Computed values

PET-OMat-S (machine-learned potential) predicts that Zn₄SSe₂Te (space group R3m, No. 160) has a unit cell volume (hexagonal axes) of 580.5 Å³ and a number of formula units Z of 3.